Computed values

Compound & Space group & Functional & Result \\
\hline
AgMn(SeO4)2 & P-1 & r²SCAN & m_h* at 11° from [1−11] 3.2 m0; m_h* (13° from b) 5.2 m0; m_h* at 25° from [10−1] 29 m0 \\
C8H18N2O12Se2V2 & P-1 & r2SCAN+U+rVV10 & m*_h,a 5.7 m0 \\
Cs2SrCu2Cl6 & C2/m & r2SCAN+rVV10 & b-axis hole mass m_h,b 3.2 m0; effective hole mass along a direction 15° from the a axis 13 m0; hole effective mass at 15° from the c* axis 35 m0 \\
NaLiSiF6 & P312 & r²SCAN & ab-plane hole mass 35 m0; hole mass parallel to the c-axis 37 m0 \\